When RbI4Br [P-1] is calculated with r²SCAN+rVV10, the hull distance is 67 meV/atom, the cohesive energy of the solid is 1.96 eV/atom, the crystal density is 4.10 g/cm^3 and the ΔHf (incl. SOC) is -0.598 eV/atom.
When barium gallium nitride (Ba3Ga3N5) [P-1] is calculated with r²SCAN, the hull distance is 26 meV/atom, the cohesive energy of the solid is 4.19 eV/atom and the crystal density is 6.15 g/cm^3. Experimentally, Ba3Ga3N5 (monoclinic, C2/c) has a density of 6.004 g/cm³ (calculated from X-ray cell).
When CaEuO2H2Cl2 [P3m1] is calculated with r²SCAN, the hull distance is 9 meV/atom, the cohesive energy of the solid is 4.46 eV/atom and the crystal density is 3.65 g/cm^3.
We ran r²SCAN+rVV10 on Cs2SbH [Pnma] and found that its hull distance is 4 meV/atom, its cohesive energy of the solid is 2.13 eV/atom, its crystal density is 3.45 g/cm^3 and its ΔHf (incl. SOC) is -0.462 eV/atom.